BeICl (C2/m) by r2SCAN+rVV10 → nearest neighbours (Be–Cl) 2.03 Å, nearest neighbours (Be–I) 2.42 Å
Ba₄Au₂In (Cmmm, orthorhombic) by DFT (r2SCAN) → nearest neighbours (Ba–Au) 3.52 Å, nearest neighbours (Ba–In) 3.54 Å
CuP₁₅ (P1̄, triclinic) by r2SCAN+rVV10 → nearest neighbours (P–P) 2.16 Å, nearest neighbours (Cu–P) 2.30 Å
Sc₆PtAs₂ (P6̄2m, hexagonal) by DFT (r2SCAN) → nearest neighbours (Sc–Pt) 2.69 Å, nearest neighbours (Sc–As) 2.81 Å
Pd₄Ag₃Au (I4/mmm, tetragonal) by DFT (r2SCAN) → nearest neighbours (Ag–Ag) 2.83 Å, nearest neighbours (Ag–Au) 2.83 Å, nearest neighbours (Pd–Pd) 2.83 Å
LiPuSnCl₆ (P3̄1c, trigonal) by r2SCAN+rVV10 → nearest neighbours (Li–Cl) 2.56 Å, nearest neighbours (Pu–Cl) 2.72 Å, nearest neighbours (Sn–Cl) 2.84 Å
Sr2BiCrO6 (C2/m) by r2SCAN+U → nearest neighbours (Cr–O) 2.00 Å, nearest neighbours (Bi–O) 2.09 Å, nearest neighbours (Sr–O) 2.49 Å
Eu₃Rh₈B₆ (Fmmm, orthorhombic) by DFT (r2SCAN) → nearest neighbours (Rh–B) 2.12 Å, nearest neighbours (Eu–B) 2.99 Å, nearest neighbours (Eu–Eu) 3.10 Å
CeVSb₃ (Pbcm, orthorhombic) by r2SCAN+rVV10 → nearest neighbours (V–Sb) 2.75 Å, nearest neighbours (Sb–Sb) 3.05 Å, nearest neighbours (Ce–Sb) 3.26 Å
Rh₅Pt₄Zn (Pmmm, orthorhombic) by DFT (r2SCAN) → nearest neighbours (Rh–Rh) 2.63 Å, nearest neighbours (Pt–Zn) 2.67 Å, nearest neighbours (Rh–Pt) 2.71 Å
CsGdSeS (P6̄m2, hexagonal) by r2SCAN+rVV10 → nearest neighbours (Gd–S) 2.81 Å, nearest neighbours (Gd–Se) 2.90 Å, nearest neighbours (Cs–S) 3.48 Å, nearest neighbours (Cs–Se) 3.54 Å
BaSr₆Mg (Amm2, orthorhombic) by DFT (r2SCAN) → nearest neighbours (Sr–Mg) 3.68 Å, nearest neighbours (Sr–Sr) 4.01 Å, nearest neighbours (Ba–Mg) 4.05 Å
TlCu₂Se₂ (I4/mmm, tetragonal) by DFT (r2SCAN) → nearest neighbours (Cu–Se) 2.45 Å, nearest neighbours (Tl–Se) 3.42 Å
ZrTiPdCu (P4mm, tetragonal) by DFT (r2SCAN) → nearest neighbours (Ti–Pd) 2.67 Å, nearest neighbours (Pd–Cu) 2.68 Å, nearest neighbours (Zr–Cu) 2.78 Å
C2H3Cl3GaN (Pnma) by r2SCAN+rVV10 → nearest neighbours (C–H) 1.09 Å, nearest neighbours (C–N) 1.15 Å, nearest neighbours (Ga–N) 1.95 Å, nearest neighbours (Ga–Cl) 2.15 Å
HoCr₆Ge₆ (Amm2, orthorhombic) by DFT (r2SCAN) → nearest neighbours (Ge–Ge) 2.54 Å, nearest neighbours (Cr–Cr) 2.55 Å, nearest neighbours (Cr–Ge) 2.56 Å, nearest neighbours (Ho–Ge) 2.87 Å
V₈CrMn₂ (C2/m, monoclinic) by DFT (r2SCAN) → nearest neighbours (V–Cr) 2.50 Å, nearest neighbours (V–V) 2.52 Å, nearest neighbours (V–Mn) 2.53 Å
NiCu₁₄Sn (Amm2, orthorhombic) by DFT (r2SCAN) → nearest neighbours (Cu–Cu) 2.49 Å, nearest neighbours (Ni–Sn) 2.55 Å
K₃SmTb₂Te₆ (C2/m, monoclinic) by r2SCAN+rVV10 → nearest neighbours (Tb–Te) 3.10 Å, nearest neighbours (Sm–Te) 3.14 Å, nearest neighbours (K–Te) 3.46 Å
K₂EuI₄ (Pbam, orthorhombic) by r2SCAN+rVV10 → nearest neighbours (Eu–I) 3.20 Å, nearest neighbours (K–I) 3.47 Å
K₄La₃PuO₈ (R3̄m, rhombohedral) by r2SCAN+U → nearest neighbours (Pu–O) 2.41 Å, nearest neighbours (La–O) 2.45 Å, nearest neighbours (K–O) 2.85 Å
Sr₃Ca₂Rh₂ (C2/m, monoclinic) by DFT (r2SCAN) → nearest neighbours (Ca–Rh) 2.83 Å, nearest neighbours (Sr–Rh) 3.10 Å
Ba2Cu5Si4 (C2/m) by DFT (r2SCAN) → nearest neighbours (Cu–Si) 2.32 Å, nearest neighbours (Ba–Si) 3.16 Å
Ag₂HgTeBr₂ (Cmc2₁, orthorhombic) by r2SCAN+rVV10 → nearest neighbours (Hg–Te) 2.67 Å, nearest neighbours (Ag–Br) 2.69 Å
Pt6InSn (P4/mmm) by DFT (r2SCAN) → nearest neighbours (Pt–In) 2.84 Å, nearest neighbours (Pt–Pt) 2.84 Å, nearest neighbours (Pt–Sn) 2.84 Å
HoHg₃ (P6₃/mmc, hexagonal) by DFT (r2SCAN) → nearest neighbours (Hg–Hg) 3.11 Å, nearest neighbours (Ho–Hg) 3.11 Å
C₁₂H₁₀Na₂O₆P₂ (C2/c, monoclinic) by r2SCAN+rVV10 → nearest neighbours (H–O) 1.01 Å, nearest neighbours (H–C) 1.08 Å, nearest neighbours (C–C) 1.39 Å, nearest neighbours (P–O) 1.51 Å, nearest neighbours (Na–O) 2.26 Å
Cs₃Ag₂AcF₉ (P3̄m1, trigonal) by DFT (r2SCAN) → nearest neighbours (Ag–F) 2.28 Å, nearest neighbours (Ac–F) 2.39 Å, nearest neighbours (Cs–F) 3.02 Å
TaW2Se2S4 (P3m1) by r2SCAN+rVV10 → nearest neighbours (W–S) 2.43 Å, nearest neighbours (Ta–Se) 2.56 Å
CaP₂S₆ (C2/c, monoclinic) by DFT (r2SCAN) → nearest neighbours (P–S) 1.96 Å, nearest neighbours (Ca–S) 2.81 Å
Pt₅Cu₆Ag (Cmmm, orthorhombic) by DFT (r2SCAN) → nearest neighbours (Pt–Cu) 2.62 Å, nearest neighbours (Cu–Ag) 2.64 Å
Y2Ni4Ga3Sn (P-4m2) by DFT (r2SCAN) → nearest neighbours (Ni–Ga) 2.33 Å, nearest neighbours (Ni–Sn) 2.50 Å, nearest neighbours (Y–Ni) 3.13 Å